Computed values

r2SCAN+U run on 3R-copper aluminum dioxide, temperature: 300 finished: largest eigenvalue of κ_lat (r2SCAN+U, phonon BTE, T = 300 K) = 72.70 W m-1 K-1, r2SCAN+U BTE mean phonon thermal conductivity at 300 K neglecting phonon-isotope scattering = 62.55 W m-1 K-1, four-phonon contribution to the total scattering rate of heat-carrying phonons at 300 K (BTE, r2SCAN+U) = 9.2 %, mean free path at which the normalized cumulative κ_ph reaches 0.5 at 300 K in r²SCAN+U BTE calculations = 81.6 nm, BTE-calculated LTC along the a axis at 300 K using r2SCAN+U = 56.05 W m-1 K-1, lattice thermal conductivity along the b axis at 300 K (BTE, r2SCAN+U) = 56.05 W m-1 K-1 [experiment: thermal conductivity 3.5 W/(m K) (delafossite, 298 K, bulk material)]
r2SCAN+U run on Cs5NiO2(O2)2 (space group P1), temperature: 300 (remark: without scattering by spins) finished: largest eigenvalue of κ_lat (r2SCAN+U, phonon BTE, T = 300 K) = 2.52 W m-1 K-1, r2SCAN+U BTE mean phonon thermal conductivity at 300 K neglecting phonon-isotope scattering = 1.29 W m-1 K-1, BTE-calculated LTC along the a axis at 300 K using r2SCAN+U = 2.52 W m-1 K-1, lattice thermal conductivity along the b axis at 300 K (BTE, r2SCAN+U) = 0.56 W m-1 K-1, lattice thermal conductivity along the c axis at 300 K (BTE, r2SCAN+U) = 0.43 W m-1 K-1